* Ni5CuGaTe2 in I4mm: r2SCAN meta-GGA density 8.40 g/cc, cohesive energy 4.03 eV/atom, DOS(E_F) 0.569 per eV per atom
* NaBaCoH6 in P6_3mc: r2SCAN meta-GGA electronic dielectric constant 3.96, min. optical phonon freq. (Γ point) 59 cm-1, maximum zone-center phonon frequency with LO-TO splitting 1840 cm-1